Simulation summary

DFT-r2SCAN gives a defect pair of a missing Hf atom and F replacing O in o-HfO₂ (#29) (remark: F_O–v_Hf(-5) may not be converged; F_O–v_Hf can rearrange into a lower defect; v_Hf(-4) may not be converged; v_Hf can rearrange into a lower defect) a binding energy Eb (positive means attraction) for (F(O)–v(Hf)) (q = -5) from F(O) (q = -1) + v(Hf) (q = -4) of 0.59 eV.